DFT results

| compound | symmetry | theory | remark | result |
|---|---|---|---|---|
| GaAlSb2 | P3m1, #156 | DFT (LDA) | - | cell volume 112.3 Å³; number of formula units Z 1 |
| Nb9O21(PO4) | C2, #5 | DFT (r2SCAN) | - | cell volume 939.4 Å³; number of formula units Z 2 |
| LaIO4 | Pc, #7 | r2SCAN+D4 | - | cell volume 1105 Å³; number of atoms in the cell 72; volume per atom 15.35 Å³ |
| Na2Ag2NpTe4 | C2/m, #12 | r2SCAN+rVV10 | - | cell volume 512.5 Å³; number of atoms in the cell 18 |
| LaAuGe | P6_3mc, #186 | DFT (r2SCAN) | - | cell volume (6 atoms) 143.6 Å³; volume per atom 23.93 Å³ |
| Sc3Pd2Ag | P4/mmm, #123 | r2SCAN+rVV10 | - | cell volume 110.0 Å³; number of atoms in the cell 6 |
| TaCo2In | Fm-3m | DFT-PBEsol | - | cell volume (Z = 4) 224.5 Å³; volume per atom 14.03 Å³ |
| ZnSc2S4 | Fd-3m | vdW-DF3-opt2 | - | cell volume 1142 Å³; number of formula units Z 8 |
| Sc4N2Te3 | Pnma, #62 | DFT (r2SCAN) | - | cell volume 816.1 Å³; number of atoms in the cell 36 |
| h-tungstia | P6/mmm, #191 | DFT-PBEsol | - | cell volume 180.7 Å³; number of atoms in the cell 12 |
| CaCrNpO6 | P-31c, #163 | r2SCAN+U | - | cell volume (18 atoms) 239.9 Å³ |
| Cd6S3Se2Te | Cm, #8 | PET-OMAD-S (machine-learned potential) | - | cell volume 655.3 Å³; number of formula units Z 2; volume per atom 27.30 Å³ |
| TaB2F8 | C2/m, #12 | rVV10 | - | cell volume (Z = 2) 304.8 Å³; volume per atom 13.86 Å³ |
| hcp platinum | P6_3/mmc, #194 | EAM (force field) | doubtful: it relaxed to a cell whose proportions differ from the given one's by over 8% | cell volume 30.81 Å³; number of atoms in the cell 2 |
| AgAl | C2/m, #12 | EAM (force field) | doubtful: it relaxed to a cell whose proportions differ from the given one's by over 8% | cell volume (16 atoms) 267.1 Å³; volume per atom 16.70 Å³ |
| ordered Ge0.125Si0.875 | Pmm2, #25 | GFN1-xTB (tight binding) | - | cell volume 178.2 Å³; number of atoms in the cell 8 |
| CaPtGa | P63/mmc | SevenNet-l3i5 (machine-learned potential) | - | cell volume (6 atoms) 131.3 Å³ |
| TiCu4Al3 | P4/mmm, #123 | DFT (r2SCAN) | - | cell volume 106.0 Å³; number of formula units Z 1 |
| SrMgPF | P4/nmm, #129 | DFT (r2SCAN) | - | cell volume (Z = 2) 158.4 Å³ |
| La2CP3 | Imm2, #44 | DFT-PBEsol | - | cell volume (Z = 2) 230.5 Å³ |
| K3TaO8 | I-42m, #121 | DFT (LDA) | - | cell volume (Z = 2) 331.0 Å³ |
| Zr3SeTe5 | P3m1 | r2SCAN+D3(BJ) | - | cell volume 269.6 Å³; number of formula units Z 1; volume per atom 29.95 Å³ |
| Ca2AlSiI | R3m, #160 | r2SCAN+rVV10 | - | cell volume (hexagonal axes, 15 atoms) 399.9 Å³ |
| Rh7PdZn6Te | Pmm2, #25 | DFT (r2SCAN) | - | cell volume (Z = 1) 215.1 Å³ |
| GdNbO4 | I41/amd | DFT (r2SCAN) | - | cell volume 360.7 Å³; number of atoms in the cell 24 |
| hexagonal lithium iodate | - | DFT-PBE | - | cell volume (Z = 2) 138.4 Å³ |
| CrNi | Pm-3m, #221 | MACE-MPA-0 (machine-learned potential) | - | cell volume (2 atoms) 24.65 Å³ |
| TaNb5W4Mo4 | Amm2, #38 | PET-MAD-S 1.6 (machine-learned potential) | - | cell volume 469.2 Å³; number of formula units Z 2; volume per atom 16.76 Å³ |
| CdHgSeTe | Pmm2, #25 | DFT-PBE | - | cell volume (4 atoms) 133.5 Å³ |
| ZnFeSiO4 | Cmcm | r2SCAN+U | - | cell volume 299.3 Å³; number of formula units Z 4; volume per atom 10.69 Å³ |
| SrCaCu4O4 | I-4m2, #119 | MACE-MPA-0 (machine-learned potential) | - | cell volume 287.3 Å³; number of formula units Z 2 |
| In2AlTe4 | I-42m | DFT (r2SCAN) | doubtful: it relaxed to a cell whose proportions differ from the given one's by over 8% | cell volume 514.8 Å³; number of formula units Z 2 |